DFT results

According to HSE06 hybrid DFT, Mn3(PO4)2 (manganese(II) phosphate) in P21/c has a calculated Eg^dir of 4.64 eV. At the HSE06 hybrid DFT level, PbAl4O7 (lead aluminum oxide) in C2/c shows a calculated energy gap of 4.98 eV. According to HSE06, as a correction to r²SCAN+U+rVV10, a (0001)-oriented surface of Ni4Re2O11 (nickel rhenium oxide) in P321 has a surface HSE06 ionization potential of 7.31 eV and an EA (HSE06, most stable surface) of 4.68 eV. At the r2SCAN meta-GGA level, BiCu3S4 in I-42m shows a bulk modulus of 75 GPa. At the r2SCAN meta-GGA level, the Y-Ru-Au compound Y5Ru2Au in I4/mcm shows a width of the hyperbolic region of 0.00 eV and a mean imaginary part of the interband dielectric function from 800 to 2500 nm of 40. At the r2SCAN meta-GGA level, Ca2RhB10 (calcium rhodium boride) in Pbam shows a color coordinate L* of 69, an a* (CIELAB colour) of -4, a yellowness (b*) of 6 and a chroma C* of 7. At the r2SCAN meta-GGA level, La3Au2Al4 in C2/m shows an unscreened Drude plasma frequency ħω_p of 3.00 eV, a smallest principal value of unscreened ħω_p of 2.06 eV, a ħω of the lowest plasmon of 12.28 eV, a plasmonic quality factor −ε1/ε2 at 633 nm of 0.13, a solar-weighted absorptance of an optically thick sample of 42 % and a luminous transmittance of a 10 nm thick film of 28 %. According to HSE06 hybrid DFT, Ba3SrNi4O8 in Imm2 (-1% uniaxial strain along [001]) has a calculated energy gap of 3.00 eV.